Computed values

| Crystal | Space group | Functional | Result |
|---|---|---|---|
| Sc2RuPt | P4/mmm | r2SCAN | unit-cell volume (4 atoms) 67.36 Å³ |
| Ti4CrCo3 | P4/mmm | r2SCAN | unit-cell volume (Z = 1) 108.5 Å³ |
| Rb3K2LiBi2 | R-3m | mBEEF | unit-cell volume (hexagonal axes, 24 atoms) 1017 Å³ |
| bcc Li | - | r2SCAN | unit-cell volume 42.09 Å³; number of atoms in the cell 2; volume per atom 21.05 Å³ |
| MgHfZnCd | Amm2 | PET-OMAD-S (machine-learned potential) | unit-cell volume (16 atoms) 300.3 Å³ |
| ordered Zr0.5Ti0.5O2 | I-4m2 | PET-MAD-S 1.6 (machine-learned potential) | unit-cell volume 154.2 Å³; number of atoms in the cell 12 |
| Sr3Ce2O6 | C2/m | r2SCAN | unit-cell volume (Z = 2) 400.0 Å³ |
| La2RuGaSb | P4/mmm | r2SCAN+rVV10 | unit-cell volume (5 atoms) 138.8 Å³ |
| Nb2MoGe2 | P4/mbm | PBEsol | unit-cell volume (10 atoms) 159.2 Å³ |
| Au5Tl | Cmmm | r2SCAN | unit-cell volume (Z = 2) 225.2 Å³ |
| PbSi5C4Ge2 | Pmm2 | PET-OMat-S (machine-learned potential) | unit-cell volume (12 atoms) 178.4 Å³ |
| In4Al4SbAs7 | R3m | HISS+SOC | unit-cell volume (hexagonal axes, 48 atoms) 1244 Å³ |